* aluminium nitride (AlN), (V_N + Li_Al) complex: r²SCAN Eb (Li_Al⁰ + V_N²⁺ -> (Li_Al–V_N)²⁺, positive means attraction) 2.58 eV, Eb (Li_Al⁰ + V_N⁺ -> (Li_Al–V_N)⁺, positive means attraction) 3.10 eV, Eb (Li_Al⁻ + V_N⁺ -> (Li_Al–V_N)⁰, positive means attraction) 2.44 eV, Eb (Li_Al²⁻ + V_N⁺ -> (Li_Al–V_N)⁻, positive means attraction) 2.24 eV, Eb (Li_Al²⁻ + V_N⁰ -> (Li_Al–V_N)²⁻, positive means attraction) 1.01 eV
* ZrSiO4 (I41/amd), La on Zr's site next to N on O's site: PBE0 (remark: La_Zr–N_O(+5) may not be converged; the host may rearrange around La_Zr–N_O(+5); N_O(+5) can rearrange into a lower defect; N_O(+5) may not be converged; the host may rearrange around N_O(+5)) Eb (La_Zr⁰ + N_O⁵⁺ -> (La_Zr–N_O)⁵⁺, positive means attraction) 1.01 eV
* orthorhombic hafnium(IV) oxide (HfO₂) (Pca2₁, no. 29), (Oᵢ + F_O) complex: r²SCAN (remark: the host may rearrange around F_O–O_i(-3)) Eb (F_O⁻ + Oᵢ²⁻ -> (F_O–Oᵢ)³⁻, positive means attraction) 1.15 eV
* ordered Hf₀.₅Zr₀.₅O₂ (Pc, no. 7), (Hᵢ + V_Zr) complex, ordered alloy: HSE (remark: the host may rearrange around v_Zr–H_i(+2); a lower state of v_Zr–H_i(+2) may be missing; v_Zr(0) can rearrange into a lower defect; the host may rearrange around v_Zr(0); v_Zr can rearrange into a lower defect) Eb (V_Zr⁰ + Hᵢ⁺ + h⁺ -> (V_Zr–Hᵢ)²⁺, positive means attraction) 1.58 eV
* zinc monoxide (ZnO), (Sn_Zn + Ag_Zn) complex: HSE Eb (Ag_Zn⁰ + Sn_Zn²⁺ -> (Ag_Zn–Sn_Zn)²⁺, positive means attraction) 0.33 eV, Eb (Ag_Zn⁻ + Sn_Zn²⁺ -> (Ag_Zn–Sn_Zn)⁺, positive means attraction) 1.05 eV
* beta-Ga2O3 (C2/m), Be on Ga's site next to Si on Ga's site: r²SCAN Eb (Be_Ga⁰ + Si_Ga⁺ -> (Be_Ga–Si_Ga)⁺, positive means attraction) 0.02 eV, Eb (Be_Ga⁻ + Si_Ga⁺ -> (Be_Ga–Si_Ga)⁰, positive means attraction) 0.36 eV
* alpha-quartz germanium(IV) oxide (P3₁21, no. 152), (Y_Ge + Al_Ge) complex: r²SCAN (remark: Al_Ge–Y_Ge can rearrange into a lower defect; the host may rearrange around Al_Ge–Y_Ge(+2); Y_Ge can rearrange into a lower defect; the host may rearrange around Y_Ge(+2); a lower state of Y_Ge(+2) may be missing) Eb (Al_Ge⁰ + Y_Ge²⁺ -> (Al_Ge–Y_Ge)²⁺, positive means attraction) 0.34 eV
* zinc-blende SiGe (F-43m), vacancy of Ge next to a vacancy of Si, an ordered alloy: HSE (remark: v_Ge–v_Si can rearrange into a lower defect; v_Ge(-3) can rearrange into a lower defect) Eb (Fermi level at the conduction band minimum, positive means attraction) 1.21 eV
* InGaZnO4 (P2/m), vacancy of In next to interstitial H, an ordered alloy: HSE Eb (Fermi level in the middle of the gap, positive means attraction) 2.42 eV, Eb (Fermi level at the conduction band minimum, positive means attraction) 2.42 eV
* β-trisilicon tetranitride, (Ti_Si + Mg_Si) complex: PBE0 Eb (Mg_Si⁰ + Ti_Si⁰ -> (Mg_Si–Ti_Si)⁰, positive means attraction) 0.64 eV, Eb (Mg_Si⁻ + Ti_Si⁰ -> (Mg_Si–Ti_Si)⁻, positive means attraction) 0.10 eV, Eb (Mg_Si²⁻ + Ti_Si⁰ -> (Mg_Si–Ti_Si)²⁻, positive means attraction) 0.18 eV
* h-boron nitride, (Be_B + B_N) complex: HSE (remark: B_N–Be_B(+3) may not be converged; B_N(+1) may not be converged) Eb (Fermi level at the valence band maximum, positive means attraction) 5.90 eV
* tungstenite (tungsten(IV) sulfide) (P6₃/mmc, no. 194), (V_W + N_S) complex: r²SCAN (remark: N_S–v_W(-3) may not be converged) Eb (N_S⁻ + V_W²⁻ -> (N_S–V_W)³⁻, positive means attraction) -1.04 eV
* monoclinic zirconium(IV) oxide (P2₁/c, no. 14), (V_O + Ge_Zr) complex: HSE Eb (Ge_Zr⁰ + V_O²⁺ -> (Ge_Zr–V_O)²⁺, positive means attraction) 0.82 eV, Eb (Ge_Zr²⁻ + V_O²⁺ -> (Ge_Zr–V_O)⁰, positive means attraction) 2.12 eV, Eb (Ge_Zr²⁻ + V_O⁺ -> (Ge_Zr–V_O)⁻, positive means attraction) 1.60 eV, Eb (Ge_Zr²⁻ + V_O⁰ -> (Ge_Zr–V_O)²⁻, positive means attraction) 1.05 eV
* alpha-aluminum(III) oxide (R-3c, no. 167), (Ca_Al + C_Al) complex: HSE (remark: the host may rearrange around C_Al–Ca_Al(+2)) Eb (C_Al⁺ + Ca_Al⁺ -> (C_Al–Ca_Al)²⁺, positive means attraction) 1.19 eV
* elemental silicon (Si), (Siᵢ + Ge_Si) complex: r²SCAN Eb (Ge_Si⁰ + Siᵢ²⁺ -> (Ge_Si–Siᵢ)²⁺, positive means attraction) 0.01 eV, Eb (Ge_Si⁰ + Siᵢ⁰ -> (Ge_Si–Siᵢ)⁰, positive means attraction) 0.01 eV, Eb (Ge_Si⁰ + Siᵢ⁻ -> (Ge_Si–Siᵢ)⁻, positive means attraction) 0.03 eV
* gallium monophosphide (GaP), (O_P + O_P) complex: r²SCAN (remark: the host may rearrange around O_P–O_P(0)) Eb (O_P⁰ + O_P⁰ -> (O_P–O_P)⁰, positive means attraction) 1.41 eV
* MgO (Fm-3m), Al on Mg's site next to N on O's site: r²SCAN Eb (Al_Mg⁺ + N_O⁺ -> (Al_Mg–N_O)²⁺, positive means attraction) -0.29 eV, Eb (Al_Mg⁺ + N_O⁰ -> (Al_Mg–N_O)⁺, positive means attraction) 0.22 eV, Eb (Al_Mg⁺ + N_O⁻ -> (Al_Mg–N_O)⁰, positive means attraction) 0.90 eV
* zinc-blende GaAs (F-43m), Ga on As's site next to In on Ga's site: HSE Eb (Fermi level at the valence band maximum, positive means attraction) 0.07 eV, Eb (Fermi level in the middle of the gap, positive means attraction) 0.09 eV, Eb (Fermi level at the conduction band minimum, positive means attraction) -0.11 eV, Eb (neutral pair from neutral constituents, positive means attraction) 0.16 eV
* indium monophosphide (InP), (Zn_In + Cd_In) complex: HSE Eb (Cd_In⁻ + Zn_In⁻ -> (Cd_In–Zn_In)²⁻, positive means attraction) -0.29 eV
* alpha-quartz silicon(IV) oxide (P3₂21, no. 154), (Zr_Si + Hf_Si) complex: HSE Eb (Fermi level at the valence band maximum, positive means attraction) 0.41 eV, Eb (Fermi level in the middle of the gap, positive means attraction) -0.26 eV, Eb (Fermi level at the conduction band minimum, positive means attraction) 0.24 eV, Eb (neutral pair from neutral constituents, positive means attraction) -0.26 eV
* rhombohedral lanthanum aluminium oxide (R-3c, no. 167), (N_O + Ca_La) complex: PBE0 (remark: Ca_La–N_O(+5) may not be converged) Eb (Ca_La⁺ + N_O⁴⁺ -> (Ca_La–N_O)⁵⁺, positive means attraction) 2.17 eV
* bixbyite diindium trioxide, (Hᵢ + Fᵢ) complex: HSE (remark: F_i(+1) can rearrange into a lower defect; F_i can rearrange into a lower defect) Eb (Fermi level at the host's own trapped hole's level, positive means attraction) 0.05 eV
* sinoite (disilicon dinitride oxide), (P_Si + C_N) complex: r²SCAN Eb (C_N⁰ + P_Si⁺ -> (C_N–P_Si)⁺, positive means attraction) 0.48 eV, Eb (C_N⁻ + P_Si⁺ -> (C_N–P_Si)⁰, positive means attraction) 1.72 eV, Eb (C_N⁻ + P_Si⁻ -> (C_N–P_Si)²⁻, positive means attraction) -0.24 eV
* 4H-carborundum, (V_Si + P_Si) complex: r²SCAN (remark: P_Si–v_Si can rearrange into a lower defect; v_Si(-4) may not be converged; v_Si can rearrange into a lower defect) Eb (P_Si⁺ + V_Si⁴⁻ -> (P_Si–V_Si)³⁻, positive means attraction) 1.99 eV
* gallium(III) antimonide (GaSb), (Zn_Ga + Zn_Ga) complex: HSE Eb (Fermi level at the valence band maximum, positive means attraction) -0.23 eV, Eb (Fermi level in the middle of the gap, positive means attraction) -0.23 eV, Eb (Fermi level at the conduction band minimum, positive means attraction) -0.23 eV, Eb (neutral pair from neutral constituents, positive means attraction) -0.23 eV
* cubic Y2O3 (Ia-3), Ge on Y's site next to interstitial O: HSE (remark: Ge_Y–O_i(-1) is lower with its parts further apart) Eb (Fermi level in the middle of the gap, positive means attraction) 0.44 eV
* gallium mononitride (GaN), (Sn_Ga + Sc_Ga) complex: r²SCAN Eb (Sc_Ga⁰ + Sn_Ga⁺ -> (Sc_Ga–Sn_Ga)⁺, positive means attraction) 0.00 eV
* germanium (Ge), (Sn_Ge + C_Ge) complex: r²SCAN Eb (C_Ge⁰ + Sn_Ge⁰ -> (C_Ge–Sn_Ge)⁰, positive means attraction) 0.33 eV
* C-type scandium sesquioxide, (F_O + F_O) complex: r²SCAN Eb (F_O⁺ + F_O⁺ -> (F_O–F_O)²⁺, positive means attraction) -0.24 eV, Eb (F_O⁰ + F_O⁰ -> (F_O–F_O)⁰, positive means attraction) 0.15 eV, Eb (F_O⁻ + F_O⁰ -> (F_O–F_O)⁻, positive means attraction) 0.22 eV, Eb (F_O⁻ + F_O⁻ -> (F_O–F_O)²⁻, positive means attraction) -0.02 eV